formula, space group, system, method, remark, result
triclinic Ag₅PtCl₁₂ (silver platinum chloride), P1̄, -, r²SCAN+rVV10 shifted to the HSE06 gap, -, calculated offset of the absorption onset above the band gap 0.05 eV; energy at which direct absorption first reaches 10 per micrometre 1.35 eV; direct optical absorption coefficient α at λ = 589 nm 10 per μm; theoretical maximum power conversion efficiency of a 0.5 μm thick solar cell from direct absorption 31.1 %
monoclinic CdSeO₄·H₂O, P2₁/c, -, r²SCAN shifted to the HSE06 gap, -, energy at which direct absorption first reaches 1 per micrometre 5.57 eV; calculated offset of the absorption onset above the band gap 0.90 eV; energy at which direct absorption first reaches 10 per micrometre 6.12 eV; direct optical absorption coefficient α at λ = 589 nm 0.00 per μm; theoretical maximum power conversion efficiency of a 0.5 μm thick solar cell from direct absorption 0.0 %
tetragonal CsTl₂CdCl₅ (cesium thallium cadmium chloride), I4/mcm, -, r²SCAN+rVV10, -, mean atomic volume 30 Å³/atom
rhombohedral Ni₂MnRhO₆ (nickel manganese rhodium oxide), R3, -, r²SCAN+U, -, d ln M/d ln V 0.92; B 209 GPa
SrCaCd4, Imm2, -, DFT (r2SCAN), -, mean E_vac for a set of vacancies 1.10 eV
monoclinic La₄IrSe₂S, P2/m, -, r²SCAN+rVV10, -, number of 5d electrons per lanthanum atom in filled states 2.0; La 5d-band center vs. E_F (occupied states) -2.95 eV; number of 4f electrons per lanthanum atom in filled states 0.2; La 4f-band center vs. E_F (occupied states) -2.52 eV; number of 5d electrons per iridium atom in filled states 8.0; Ir 5d-band center vs. E_F (occupied states) -2.58 eV
monoclinic Fe₃RhSb₈ (iron rhodium antimonide), P2/m, -, DFT (r2SCAN), -, net spin moment with SOC 1.23 μB per formula unit
Zr2Co, I4/mcm, -, PBEsol+DMFT, -, largest paramagnetic-state d-shell local moment at long times 0.164 μB; largest instantaneous d-shell moment m_inst 1.443 μB; mass enhancement factor 1.132
CaHfAs2, R-3m, -, DFT (r2SCAN), -, zz component of the Ca electric-field-gradient tensor in its principal axis system -0.09 ×10²¹ V/m²; calcium electric field gradient (EFG) asymmetry parameter 0.00; magnitude of C_Q(Ca) 0.090 MHz; highest nuclear quadrupole resonance frequency of calcium 0.019 MHz; zz component of the Hf electric-field-gradient tensor in its principal axis system -4.64 ×10²¹ V/m²; hafnium electric field gradient (EFG) asymmetry parameter 0.00
orthorhombic Au₃InSb (gold indium antimonide), Cmcm, -, DFT (r2SCAN), -, reflectivity for light of wavelength 450 nm 57 %; reflectivity for light of wavelength 550 nm 61 %; reflectivity for light of wavelength 633 nm 62 %; reflectivity for light of wavelength 650 nm 62 %
orthorhombic Sc₄S₃ (scandium sulfide), Cmmm, -, DFT (r2SCAN), -, mean Bader charge on scandium atoms 1.32 e; mean Bader charge on sulfur atoms -1.76 e
monoclinic YNiTe₂ (yttrium nickel telluride), P2/m, -, r²SCAN+rVV10, -, formation energy -1.0 eV per atom
Ba2ScMoO6, P42/mnm, -, r²SCAN+U, -, effective mass of electrons in the (001) plane 0.56 m_e; electron effective mass along c 12 m_e
orthorhombic V₆Mo₅Rh intermetallic, Immm, -, DFT (r2SCAN), -, Im ε_inter at ħω = 0.5 eV 121; Im ε_inter at ħω = 0.75 eV 65; Im ε_inter at ħω = 1 eV 55; Im ε_inter at ħω = 1.25 eV 46; Im ε_inter at ħω = 1.5 eV 37; Im ε_inter at ħω = 2 eV 29
monoclinic TlSb₃S₅, P2₁/c, -, DD-RSH-CAM with spin-orbit coupling, -, calculated band gap E_g 2.1 eV
tetragonal Ti₃Mn₂Fe intermetallic, P4/mmm, -, DFT (r2SCAN), -, PDOS(E_F) of titanium 3d orbitals per eV per atom of Ti 0.47; PDOS(E_F) of manganese 3d orbitals per eV per atom of Mn 0.84; PDOS(E_F) of iron 3d orbitals per eV per atom of Fe 0.46
Mn2AlC, P63/mmc, -, DFT (r2SCAN), -, unscreened free-electron (Drude) plasma energy 2.75 eV; minimum unscreened ħω_p over polarizations 2.12 eV; energy of the lowest plasmon mode 13.34 eV; opaque-surface solar absorptance α_sol 48 %; fraction of daylight transmitted by a 10-nm-thick film 21 %; hyperbolic bandwidth 0.00 eV
Ti3Ru2Ir, I4/mmm, +2.4% biaxial strain in the (001) plane, DFT (r2SCAN), -, (001) out-of-plane strain -1.830 %
hexagonal Zr₅Bi₃N (zirconium bismuth nitride), P6₃/mcm, -, DFT (r2SCAN), -, elastic shear modulus 47.9 GPa; Young's modulus E 125 GPa; transverse contraction ratio 0.31; ρ_calc 9.66 g/cm3; B 109 GPa; elastic anisotropy (universal index) 0.10
triclinic MgMn₄O₄F₆, P1, -, r²SCAN+U shifted to the HSE06 gap, -, refractive index n (λ → ∞) 1.82; high-frequency dielectric constant 3.31; n at 589 nm 1.87; zero-frequency electronic birefringence Δn(0) 0.323; optical birefringence at 589 nm 0.376; Abbe number V_d 22
tetragonal Zn₂SnGeN₄, I4̄, -, DFT (r2SCAN), -, mean atomic volume 12 Å³/atom
trigonal PdInNiSn₂ intermetallic, P3m1, -, DFT (PBEsol), without LO-TO splitting, highest-frequency Γ mode without LO–TO splitting 169 cm⁻¹
monoclinic zirconia, P2₁/c, C–N complex (C_O–N_O), hybrid DFT (HSE06), a level of C_O–N_O may be missing, metastable charge-state transition level (0/1-) referenced to the VBM 3.56 eV; metastable charge-state transition level (0/1-) under the CBM 1.65 eV; metastable charge-state transition level (1-/2-) referenced to the VBM 4.16 eV; metastable charge-state transition level (1-/2-) under the CBM 1.05 eV; metastable charge-state transition level (2-/3-) referenced to the VBM 3.05 eV; metastable charge-state transition level (2-/3-) under the CBM 2.16 eV
Ba3Sr3As2P4, P-62m, "(10-10) surface, ending in Ba over 2 P", r²SCAN+rVV10, -, calculated surface gap 0.32 eV